According to PET-OMat-S (machine-learned potential), Hf2Co [I4/mcm] has a G<sub>VRH</sub> of 28.11 GPa, a Hill Young's modulus E<sub>H</sub> of 78.75 GPa, a c<sub>11</sub> of 187.5 GPa, a c<sub>12</sub> of 150.6 GPa, a c<sub>13</sub> of 87.73 GPa and a c<sub>33</sub> of 180.1 GPa. According to r2SCAN+rVV10 with HSE06 band edges, tetragonal AgInSe<sub>2</sub>(101) contacted by cubic AuZn(110) (remark: this method failed a lab check: a barrier's change between two metals on one substrate) has a Schottky barrier to the conduction band of -0.07 eV and a Schottky barrier to the valence band of 0.96 eV. According to PBEsol+DMFT, the barium strontium cobalt phosphide BaSrCo<sub>4</sub>P<sub>8</sub> [#123] (+2% biaxial strain in the (001) plane) has a largest screened d-shell local moment in the paramagnetic phase of 0.197 Bohr magnetons, a maximum short-time (τ = 0) d-shell moment of 1.367 Bohr magnetons and a quasiparticle mass renormalisation of 1.292. At the derived from HSE06 and from r2SCAN's bands fitted to HSE06's (with spin-orbit coupling) level, the magnesium cadmium oxide MgCd<sub>2</sub>O<sub>3</sub> [#36] shows a calculated energy gap including spin-orbit interaction of 2.25 eV. According to r2SCAN+rVV10, the barium bismuth fluoride Ba<sub>5</sub>Bi<sub>3</sub>F [#140] has an average Ba Bader charge of 1.28 e, an average Bi Bader charge of -1.84 e and an average F Bader charge of -0.89 e. According to r2SCAN+rVV10, the B2 TiTc(100)/orthorhombic As<sub>2</sub>O<sub>5</sub>(100) interface (remark: this method failed a lab check: work of separation) has a work of interfacial separation of 6.23 J m⁻². At the DFT-r2SCAN level, Zn substituting for B in Mg3BN3 [P4/mmm] (1 in 8) shows a maximum site-projected spin moment of 0.123 Bohr magnetons. According to r2SCAN shifted to the HSE06 gap, MgTi<sub>2</sub>O<sub>2</sub>(PO<sub>4</sub>)<sub>2</sub> [#43] has a photon energy at which the direct absorption coefficient reaches 1 μm⁻¹ of 4.75 eV, a calculated onset–gap separation (E<sub>onset</sub> − E<sub>gap</sub>) of 0.07 eV, a photon energy at which the direct absorption coefficient reaches 10 μm⁻¹ of 4.89 eV, an optical absorption coefficient for vertical transitions at a wavelength of 589 nm of 0.00 per μm and an ideal solar cell efficiency η (thickness L = 0.5 μm, direct absorption) of 0.0 %. According to r2SCAN+rVV10, amorphous SnO<sub>2</sub>–Ga<sub>2</sub>O<sub>3</sub>–HfO<sub>2</sub>–SiO<sub>2</sub> (68.9 mol% SnO<sub>2</sub>, 11.1 mol% Ga<sub>2</sub>O<sub>3</sub>, 11.1 mol% HfO<sub>2</sub>, 8.9 mol% SiO<sub>2</sub>) (remark: a learned potential made the glass; this method failed its lab check; its conductivities tend to be low) has a κ<sub>AF</sub>(100 K) of 0.404 W/m·K, a κ<sub>AF</sub>(150 K) of 0.542 W/m·K, a κ<sub>AF</sub>(200 K) of 0.638 W/m·K, a κ<sub>AF</sub>(250 K) of 0.706 W/m·K, a κ<sub>AF</sub>(400 K) of 0.814 W/m·K and a κ<sub>AF</sub>(500 K) of 0.847 W/m·K. At the DFT-r2SCAN level, the calcium silver silicide Ca<sub>6</sub>Ag<sub>5</sub>Si [#65] shows an ε″ (interband, 0.5 eV) of 48, an ε″ (interband, 0.75 eV) of 55, an ε″ (interband, 1 eV) of 41, an ε″ (interband, 1.25 eV) of 24, an ε″ (interband, 1.5 eV) of 13 and an ε″ (interband, 2 eV) of 7.4. At the G0W0 from PBEsol level, the Fe-Zn compound FeZn<sub>3</sub> [#221] shows an excited-electron lifetime at 2 eV from one-shot GW on top of PBEsol of 4.2 fs, an electron inelastic mean free path at 2 eV (G0W0 on top of PBEsol) of 3.8 nm, an electron inelastic mean free path at 5 eV (G0W0 on top of PBEsol) of 2.3 nm, a τ<sub>h</sub> at 2 eV (G₀W₀, PBEsol starting point) of 3.3 fs, a hot-hole inelastic scattering length at 2 eV by G0W0 starting from PBEsol of 1.1 nm and a ratio of majority-spin to minority-spin electron inelastic mean free paths at 2 eV (G0W0 on PBEsol) of 3.7. At the DFT-r2SCAN level, Ba<sub>3</sub>H<sub>2</sub>As<sub>4</sub>O<sub>14</sub> [#15] shows an E<sub>hull</sub> of 9 meV atom⁻¹, a cohesive energy per atom of 4.67 eV/atom and a density ρ of 4.48 g/cc.